Simulation summary

V3O7 (Pmmn), at 600 K
functional: r²SCAN+U+rVV10
v<sub>median</sub> of heat carriers along the axis of smallest κ: 1.8 km/s
median lifetime of heat-carrying phonons along the direction of lowest thermal conductivity: 2.2 ps

HfAuZn2 (Cmcm)
functional: DFT-r2SCAN
principal EFG component V<sub>zz</sub> at the Hf site: -24.7 ×10²¹ V/m²
unsigned quadrupole coupling constant (QCC) of Hf: 2016 MHz
highest zero-field quadrupole resonance frequency of the Hf nuclei: 427 MHz

Rh<sub>2</sub>P(110) grown on Ag<sub>2</sub>SiO<sub>3</sub>(001)
functional: r²SCAN+rVV10
remark: this method failed a lab check: work of separation
interfacial work of separation: 1.73 J/m2

Ag<sub>2</sub>CrO<sub>6</sub>P (C2/m)
functional: r²SCAN+U
crystal density: 5.37 g/cm^3